Calculations on Sr<sub>2</sub>ScO<sub>3</sub>Br in #129 with r²SCAN+rVV10 yield a Sc–O nearest-neighbor distance of 1.97 Å, a Sr–O nearest-neighbor distance of 2.39 Å and a Sc–Br nearest-neighbor distance of 3.16 Å. Calculations on Ca2Al(SO4)2ClF2·4H2O in I4/m with DFT-r2SCAN yield a H–O nearest-neighbor distance of 0.98 Å, a S–O nearest-neighbor distance of 1.48 Å, an Al–F nearest-neighbor distance of 1.75 Å, a Ca–F nearest-neighbor distance of 2.22 Å and a Ca–Cl nearest-neighbor distance of 2.66 Å. With r²SCAN+rVV10, we obtain for C<sub>6</sub>H<sub>12</sub>N<sub>2</sub>O<sub>4</sub>Pd in #2 a N–H nearest-neighbor distance of 1.03 Å, a H–C nearest-neighbor distance of 1.09 Å, a C–O nearest-neighbor distance of 1.23 Å and a Pd–O nearest-neighbor distance of 2.03 Å. With DFT-r2SCAN, we obtain for Co<sub>2</sub>NiAl<sub>9</sub> in #71 a Ni–Al nearest-neighbor distance of 2.32 Å, a Co–Al nearest-neighbor distance of 2.33 Å and a closest Al–Al contact distance of 2.48 Å.